Calculated properties

non-crystalline Te-Ge (24 at.% Ge, balance Te) was studied in r²SCAN+rVV10 (remark: a learned potential made the glass), where its vibrational entropy at 300 K equals 5.83 k_B per atom and its zero-point energy per atom equals 19.5 meV per atom. NiCu₂Zn (P4/mmm, No. 123) was studied in r2SCAN, where its ΔE_hull equals 6 meV per atom, its atomisation energy per atom equals 3.60 eV per atom, its density of states at the Fermi energy equals 0.25 per eV per atom, its Sommerfeld parameter γ from the bare DOS at EF equals 2.32 mJ/(mol K²) and its ρ equals 9.06 g/cm^3. Within PBEsol+DMFT, Ni₃Te₄ (C2/m, No. 12) (at 4.5 GPa) is found to have a Sommerfeld coefficient of 10.052 mJ/(mol K²). Sr3YPt8 (R3m) was studied in r2SCAN, where its ΔE_hull equals 31 meV per atom, its atomisation energy per atom equals 5.56 eV per atom, its density of states at the Fermi energy equals 0.83 per eV per atom, its Sommerfeld parameter γ from the bare DOS at EF equals 23.4 mJ/(mol K²), its ρ equals 13.51 g/cm^3 and its formation enthalpy with spin-orbit coupling equals -0.954 eV per atom. CaAu₂ (P6₃/mmc, No. 194) was studied in r2SCAN, where its ΔE_hull equals 14 meV per atom, its atomisation energy per atom equals 3.73 eV per atom, its density of states at the Fermi energy equals 0.32 per eV per atom, its Sommerfeld parameter γ from the bare DOS at EF equals 2.28 mJ/(mol K²), its ρ equals 10.63 g/cm^3 and its formation enthalpy with spin-orbit coupling equals -0.745 eV per atom. Within r²SCAN, harmonic, at constant volume, MgGeO₃ (R3c, No. 161) is found to have a CV(298 K) from r2SCAN harmonic phonons of 88.5 J/(mol K). RhPt₃ (Cmmm, No. 65) was studied in r2SCAN, where its ΔE_hull equals 18 meV per atom, its atomisation energy per atom equals 5.63 eV per atom, its density of states at the Fermi energy equals 1.42 per eV per atom, its Sommerfeld parameter γ from the bare DOS at EF equals 13.36 mJ/(mol K²), its ρ equals 19.08 g/cm^3 and its formation enthalpy with spin-orbit coupling equals -0.011 eV per atom. Within r2SCAN, HfZrIn (I4mm, No. 107) is found to have a ΔE_hull of 41 meV per atom, an atomisation energy per atom of 5.07 eV per atom, a density of states at the Fermi energy of 0.44 per eV per atom, a Sommerfeld parameter γ from the bare DOS at EF of 3.12 mJ/(mol K²), a ρ of 9.51 g/cm^3 and a formation enthalpy with spin-orbit coupling of -0.261 eV per atom. Within r²SCAN+rVV10, BaIn₂Sb₂ (R-3m, No. 166) is found to have a ΔE_hull of 0.0 meV per atom, an atomisation energy per atom of 3.28 eV per atom, a density of states at the Fermi energy of 0.004 per eV per atom, a Sommerfeld parameter γ from the bare DOS at EF of 0.045 mJ/(mol K²), a ρ of 5.74 g/cm^3 and a formation enthalpy with spin-orbit coupling of -0.662 eV per atom. Within PBEsol+DMFT, CrMn₂Ni (Fm-3m, No. 225) (+2.4% biaxial strain in the (001) plane) is found to have a Sommerfeld coefficient of 61.72 mJ/(mol K²). PtPd₂Tl (P4/mmm, No. 123) was studied in PBEsol+DMFT, where its Sommerfeld coefficient equals 6.268 mJ/(mol K²). Cd₆Ni₂Pt (P-3m1, No. 164) was studied in PBEsol+DMFT, where its Sommerfeld coefficient equals 11.727 mJ/(mol K²). Within r2SCAN, a-Ni-B-Mo (23 at.% B and 21 at.% Mo, balance Ni) (remark: a learned potential made the glass) is found to have a vibrational entropy at 300 K of 3.05 k_B per atom and a zero-point energy per atom of 49.4 meV per atom. BaIn₆Ge₂ (P4/mmm, No. 123) was studied in r2SCAN, where its ΔE_hull equals 108 meV per atom, its atomisation energy per atom equals 2.87 eV per atom, its density of states at the Fermi energy equals 0.48 per eV per atom, its Sommerfeld parameter γ from the bare DOS at EF equals 10.08 mJ/(mol K²) and its ρ equals 6.67 g/cm^3. Zr₂Ta₈Mn₉ (I4/mmm, No. 139) (double counting: fixed, bands: r2scan, kelvin: 600) was studied in r²SCAN+DMFT at 600 K with a fixed double counting, where its share of the density of states projected onto magnetic ions at the poorer gap edge in dynamical mean-field theory (0 if there is no gap or a wide band sets it) equals 0.00 % and its electronic heat capacity coefficient by DMFT equals 44 mJ/(mol K²). Within PBEsol, HgCd3Te4 (I-42m) is found to have a lowest optical phonon frequency at Γ (imaginary shown as negative) of 28.48 1/cm, a mean coefficient of linear thermal expansion at T = 300 K of 4.766 ppm/K, a mean Gruneisen parameter ⟨γ⟩ (300 K) of 0.504, a CP(T = 300 K) of 195.52 J/(mol K) and an entropy at 298.15 K of 392.72 J/(mol K). Within r²SCAN+rVV10, non-crystalline Ta-Ti-O (cation ratio Ta:Ti = 87:13) (remark: a learned potential made the glass) is found to have a vibrational entropy at 300 K of 2.39 k_B per atom and a zero-point energy per atom of 72.2 meV per atom. Within r2SCAN, Fe2PtAu (Pmmm) is found to have a ΔE_hull of 64 meV per atom, an atomisation energy per atom of 4.73 eV per atom, a density of states at the Fermi energy of 0.49 per eV per atom, a Sommerfeld parameter γ from the bare DOS at EF of 4.64 mJ/(mol K²), a ρ of 14.46 g/cm^3 and a formation enthalpy with spin-orbit coupling of -0.133 eV per atom. Within r²SCAN, harmonic, at constant volume, ordered Mg₀.₅Hg₀.₅O (R-3m, No. 166) is found to have a CV(298 K) from r2SCAN harmonic phonons of 39.8 J/(mol K). Ba₂HfNbO₆ (Fm-3m, No. 225) (+3% biaxial strain in the (111) plane, other dimensions held) was studied in PBEsol+DMFT, where its Sommerfeld coefficient equals 13.54 mJ/(mol K²). Within r2SCAN, Ca2AuGa3 (Cm) is found to have a ΔE_hull of 5 meV per atom, an atomisation energy per atom of 3.37 eV per atom, a density of states at the Fermi energy of 0.40 per eV per atom, a Sommerfeld parameter γ from the bare DOS at EF of 5.70 mJ/(mol K²), a ρ of 6.37 g/cm^3 and a formation enthalpy with spin-orbit coupling of -0.693 eV per atom. Within PBEsol+DMFT, the (100) surface of Nb2Al3 (C2/m) (3.5 Å film) is found to have a Sommerfeld coefficient of 8.590 mJ/(mol K²). Within PBEsol+DMFT, La₂RuFeSi₄ (Amm2, No. 38) is found to have a Sommerfeld coefficient of 13.432 mJ/(mol K²). Mg5Se4S (Immm) was studied in r2SCAN, where its constant-volume heat capacity (Cv, 50 K) equals 58 J/(mol K), its constant-volume heat capacity (Cv, 100 K) equals 150 J/(mol K), its constant-volume heat capacity (Cv, 200 K) equals 216 J/(mol K), its constant-volume heat capacity (Cv, 298 K) equals 233 J/(mol K), its constant-volume heat capacity (Cv, 600 K) equals 245 J/(mol K) and its constant-volume heat capacity (Cv, 1000 K) equals 248 J/(mol K).